MnNi₆Zn (P6̄m2, No. 187)
functional: r2SCAN-L
total magnetic moment per formula unit: 6.35 μB

Li₂PtP (P6̄m2, No. 187)
functional: DFT-r2SCAN
magnetic moment per formula unit: 0.00 μB

CoAl (P6̄m2, No. 187)
functional: DFT-PBEsol
remark: another spin order may be lower
total spin moment per formula unit: 0.62 μB

Mn₃Al₂Ge (Cmmm, No. 65)
functional: DFT-PBEsol
remark: other calculations of this phase find no net moment
magnetic moment: 6.48 μB per formula unit

ZrMnGaC (P6̄m2, No. 187)
functional: DFT-PBEsol
remark: another spin order may be lower
net magnetic moment: 1.27 μB/formula unit

Ti₂ZrMoSe₃S₅ (Cm, No. 8)
functional: DFT-HSE06
remark: another spin order may be lower
total magnetic moment per formula unit: 2.01 μB

Zr₂BeAl₃ (R3̄m, No. 166)
functional: DFT-r2SCAN
net moment: 0.00 μB/formula unit

β-SiC
functional: r2SCAN+rVV10
net magnetic moment: 0.00 μB per formula unit